DFT results

DFT (r2SCAN) predicts that SrNiP in P63/mmc has a permittivity at 633 nm (ε1) of -0.38 and a permittivity at 633 nm (ε2) of 6.7.
DFT (r2SCAN) predicts that NiRh4Zn2Ge in P4/mmm has a permittivity at 633 nm (ε1) of -0.34 and a permittivity at 633 nm (ε2) of 27.
DFT (r2SCAN) predicts that Zr2Ga3Al3 in Pmmm, #47 has a permittivity at 633 nm (ε1) of -2.4 and a permittivity at 633 nm (ε2) of 14.
DFT (r2SCAN) gives Ni3RhPt2 in P4/mmm, #123 a permittivity at 633 nm (ε1) of -18 and a permittivity at 633 nm (ε2) of 26.
DFT (r2SCAN) gives Pd5CuAs in P4/mmm, #123 a permittivity at 633 nm (ε1) of -3.3 and a permittivity at 633 nm (ε2) of 16.
DFT (r2SCAN) gives TiCo2Zn in P4/mmm a permittivity at 633 nm (ε1) of 6.5 and a permittivity at 633 nm (ε2) of 31.
DFT (r2SCAN) predicts that Y2InAl2 in Cmmm, #65 has a permittivity at 633 nm (ε1) of 0.92 and a permittivity at 633 nm (ε2) of 24.
DFT (r2SCAN) gives YZn10Al2 in Fmmm, #69 a permittivity at 633 nm (ε1) of -9.6 and a permittivity at 633 nm (ε2) of 47.
DFT (r2SCAN) gives La4RhZn in F-43m a permittivity at 633 nm (ε1) of -13 and a permittivity at 633 nm (ε2) of 21.
DFT (r2SCAN) gives HfCoNiSn in F-43m a permittivity at 633 nm (ε1) of 5.6 and a permittivity at 633 nm (ε2) of 12.
DFT (r2SCAN) gives RuPd7 in Fm-3m, #225 a permittivity at 633 nm (ε1) of -20 and a permittivity at 633 nm (ε2) of 21.
DFT (r2SCAN) predicts that Cr4InAlC2 in P-6m2, #187 has a permittivity at 633 nm (ε1) of 6.8 and a permittivity at 633 nm (ε2) of 24.
DFT (r2SCAN) gives La2AgZn3Al4 in P-4m2, #115 a permittivity at 633 nm (ε1) of -2.0 and a permittivity at 633 nm (ε2) of 25.
DFT (r2SCAN) gives La2CuGa4Al3 in P-4m2 a permittivity at 633 nm (ε1) of -1.2 and a permittivity at 633 nm (ε2) of 31.
DFT (r2SCAN) gives Sr8In2Al in Immm a permittivity at 633 nm (ε1) of -3.2 and a permittivity at 633 nm (ε2) of 12.
DFT (r2SCAN) gives CaPtP2 in P2/m a permittivity at 633 nm (ε1) of 9.5 and a permittivity at 633 nm (ε2) of 13.
DFT (r2SCAN) predicts that Y4SeS3 in P6_3/mmc, #194 has a permittivity at 633 nm (ε1) of -11 and a permittivity at 633 nm (ε2) of 5.7.
DFT (r2SCAN) predicts that PrPt5 in P6/mmm, #191 has a permittivity at 633 nm (ε1) of -7.6 and a permittivity at 633 nm (ε2) of 25.
DFT (r2SCAN) predicts that Y2PdAg in Fm-3m has a permittivity at 633 nm (ε1) of -3.2 and a permittivity at 633 nm (ε2) of 7.5.
DFT (r2SCAN) predicts that Ti2Cu4GaAl in P4/mmm, #123 has a permittivity at 633 nm (ε1) of 1.5 and a permittivity at 633 nm (ε2) of 12.
DFT (r2SCAN) predicts that ThGa2 in P6/mmm, #191 has a permittivity at 633 nm (ε1) of -1.3 and a permittivity at 633 nm (ε2) of 21.
DFT (r2SCAN) gives La3Rh2Si4 in C2/m, #12 a permittivity at 633 nm (ε1) of 1.9 and a permittivity at 633 nm (ε2) of 13.
DFT (r2SCAN) predicts that Ca3Pd4Zn4 in Immm, #71 has a permittivity at 633 nm (ε1) of -10 and a permittivity at 633 nm (ε2) of 12.
DFT (r2SCAN) predicts that InN in F-43m has a permittivity at 633 nm (ε1) of 6.2 and a permittivity at 633 nm (ε2) of 2.8.